Calculated properties

Compound & Space group & Case & Theory & Result \\
\hline
tetragonal HfNbSn & I4mm, no. 107 & - & r2SCAN & energy above hull (E$_{hull}$) 94 meV/atom; cohesive energy of the solid 5.61 eV per atom; DOS at E$_F$ 0.51 per eV per atom; bare electronic specific heat coefficient γ 3.63 mJ/(mol K²); density ρ 10.6 g/cc; formation energy with SOC -0.259 eV per atom \\
monoclinic ZnSnAsP & Cc, no. 9 & - & r2SCAN & constant-volume heat capacity at 50 K 28.8 J/(mol K); constant-volume heat capacity at 100 K 57.6 J/(mol K); constant-volume heat capacity at 200 K 83.6 J/(mol K); constant-volume heat capacity at 298 K 92.0 J/(mol K); constant-volume heat capacity at 600 K 97.6 J/(mol K); constant-volume heat capacity at 1000 K 99.2 J/(mol K) \\
tetragonal CoGa$_2$S$_4$ & I$\bar{4}$2m, no. 121 & - & r2SCAN & vibrational entropy at 50 K 16.8 J/(mol K); vibrational entropy at 100 K 56.7 J/(mol K); vibrational entropy at 200 K 133.0 J/(mol K); vibrational entropy at 298 K 191.1 J/(mol K); vibrational entropy at 600 K 305.9 J/(mol K); vibrational entropy at 1000 K 393.4 J/(mol K) \\
(100)-oriented tetragonal Hf$_2$NiZnN surface & P4/nmm, no. 129 & 6.8-Å-thick slab & PBEsol+DMFT & electronic specific heat coefficient 10.090 mJ/(mol K²) \\
hexagonal Pu$_3$Br$_3$F$_5$ & P$\bar{6}$2m, no. 189 & - & r2SCAN+rVV10 & energy above hull (E$_{hull}$) 116 meV/atom; cohesive energy of the solid 5.01 eV per atom; DOS at E$_F$ 0.84 per eV per atom; bare electronic specific heat coefficient γ 21.8 mJ/(mol K²); density ρ 6.62 g/cc; formation energy with SOC -3.138 eV per atom \\
tetragonal ZnGa$_2$Bi$_2$ & P4/mbm, no. 127 & - & r2SCAN & energy above hull (E$_{hull}$) 177 meV/atom; cohesive energy of the solid 2.19 eV per atom; DOS at E$_F$ 0.47 per eV per atom; bare electronic specific heat coefficient γ 5.55 mJ/(mol K²); density ρ 8.41 g/cc; formation energy with SOC 0.160 eV per atom \\
orthorhombic Sc$_3$Cu$_4$Ge$_4$ & Immm, no. 71 & - & r2SCAN & energy above hull (E$_{hull}$) 0.0 meV/atom; cohesive energy of the solid 4.54 eV per atom; DOS at E$_F$ 0.20 per eV per atom; bare electronic specific heat coefficient γ 5.1 mJ/(mol K²); density ρ 6.52 g/cc \\
LaMgSi & I4/mmm & - & r2SCAN & energy above hull (E$_{hull}$) 24 meV/atom; cohesive energy of the solid 4.02 eV per atom; DOS at E$_F$ 0.41 per eV per atom; bare electronic specific heat coefficient γ 2.88 mJ/(mol K²); density ρ 4.25 g/cc \\